Formula  Space group  Theory  Result
rhombohedral Cd3Zn2SeTe4  R3m  PET-OMat-S (machine-learned potential)  cell volume V (hexagonal axes) 968.7 Å³; number of formula units Z 3
orthorhombic yttrium cobalt silicide (Y2Co5Si4)  Cmce  DFT-PBE  volume of the unit cell 637.6 Å³; number of formula units Z 4
monoclinic SbSe  C2/m  DFT (LDA)  unit-cell volume (Z = 4) 214.3 Å³
cubic lithium bromide (LiBr)  F-43m  vdW-DF2  unit cell volume 215.6 Å³; number of atoms in the cell 8